* Zn0.1875Cd0.8125S/Al0.5625Ga0.4375As0.75P0.25 heterojunction, strained to Ge (110): HSE06 + SOC valence band discontinuity ΔE_v (positive if higher in Zn0.1875Cd0.8125S) -1.100 eV, calculated energy gap of Zn0.1875Cd0.8125S 2.228 eV, calculated energy gap of Al0.5625Ga0.4375As0.75P0.25 1.965 eV